Within r2SCAN, Reuss's bound at 300 K, NiZrB2O6 in R-3, no. 148 is found to have a Reuss bulk modulus at 300 K by r2SCAN of 160.0 GPa.